Simulation summary

crystal & space group & experiment & method & remark & result \\
\hline
TlBa2YCu2O7 & P4/mmm & - & r2SCAN+U & - & energy above hull (E_hull) 0.0 meV per atom; density 7.20 g/cc; ΔEf with SOC -2.124 eV atom⁻¹ \\
Tl₂CaCl₃F & #71 & - & r2SCAN+rVV10 & - & energy above hull (E_hull) 82 meV per atom; cohesive energy 3.83 eV atom⁻¹; density 5.02 g/cc; ΔEf with SOC -2.099 eV atom⁻¹ \\
Lu(NH₃)Br₃ & #2 & - & r2SCAN+rVV10 & - & energy above hull (E_hull) 0.0 meV per atom; cohesive energy 3.89 eV atom⁻¹; density 4.45 g/cc \\
K₂NaZnH₅ & #140 & - & r2SCAN meta-GGA & - & energy above hull (E_hull) 62 meV per atom; cohesive energy 2.03 eV atom⁻¹; density 1.95 g/cc \\
Cs₂Np₂O₇ & #12 & - & r2SCAN meta-GGA & - & energy above hull (E_hull) 0.0 meV per atom; cohesive energy 5.57 eV atom⁻¹; density 6.61 g/cc; ΔEf with SOC -2.878 eV atom⁻¹ \\
Na₂CeWN₄ & #31 & - & r2SCAN meta-GGA & - & energy above hull (E_hull) 62 meV per atom; cohesive energy 5.04 eV atom⁻¹; density 5.54 g/cc; ΔEf with SOC -0.883 eV atom⁻¹ \\
Cs₂UAs₂S₆ & #12 & - & r2SCAN+rVV10 & - & energy above hull (E_hull) 98 meV per atom; cohesive energy 3.91 eV atom⁻¹; density 4.08 g/cc; ΔEf with SOC -1.004 eV atom⁻¹ \\
orthoferrite samarium ferrite & #62 & density 7.239 g/cm³ (single crystal, X-ray density, X-ray diffraction) & r2SCAN+U & 4f levels left out & energy above hull (E_hull) 0.0 meV per atom; density 7.22 g/cc; total magnetic moment without the 4f contribution 0.00 μB per formula unit \\
Ca₃SbAs & #64 & - & r2SCAN+rVV10 & - & energy above hull (E_hull) 94 meV per atom; cohesive energy 3.71 eV atom⁻¹; density 3.56 g/cc; ΔEf with SOC -1.209 eV atom⁻¹ \\
Rb₆Zn₄Sn₅S₁₇ & #119 & - & r2SCAN+rVV10 & - & energy above hull (E_hull) 13 meV per atom; cohesive energy 3.51 eV atom⁻¹; density 3.37 g/cc; ΔEf with SOC -0.967 eV atom⁻¹ \\
Mg₅HgBr₁₂ & #12 & - & r2SCAN+rVV10 & - & energy above hull (E_hull) 10 meV per atom; cohesive energy 3.04 eV atom⁻¹; density 4.37 g/cc; ΔEf with SOC -1.501 eV atom⁻¹ \\
SnF₃ & #15 & - & r2SCAN meta-GGA & - & energy above hull (E_hull) 0.0 meV per atom; cohesive energy 4.08 eV atom⁻¹; density 4.64 g/cc; ΔEf with SOC -2.597 eV atom⁻¹ \\
BaSrLaWO6 & P-1 & - & r2SCAN+U & - & energy above hull (E_hull) 78 meV per atom; density 6.87 g/cc \\
litidionite (KNaCuSi₄O₁₀) & - & density 2.75 g/cm³ (litidionite, measured specific gravity) & r2SCAN meta-GGA & - & energy above hull (E_hull) 1 meV per atom; cohesive energy 5.72 eV atom⁻¹; density 2.90 g/cc \\
TmAgP2Se6 & P-31c & - & r2SCAN+rVV10 & 4f levels left out & energy above hull (E_hull) 0.0 meV per atom; density 5.38 g/cc \\
RbBiO3 & R-3 & - & r2SCAN meta-GGA & - & energy above hull (E_hull) 0.0 meV per atom; cohesive energy 3.57 eV atom⁻¹; density 6.19 g/cc; ΔEf with SOC -1.173 eV atom⁻¹ \\